Simulation summary

[r2SCAN meta-GGA] Sb2Sc3Te [P63/mmc]: free-carrier plasma frequency = 2.7 eV, rms Fermi velocity = 0.46 ×10⁶ m/s, total density of states at EF (spin up + spin down) = 0.35 per eV per atom, dimensionless electron–phonon coupling (EPC) strength λ = 0.15, transport e-ph coupling strength (λtr) = 0.18, phonon energy ħω where cumulative λtr(ω) reaches λtr/2 = 23 meV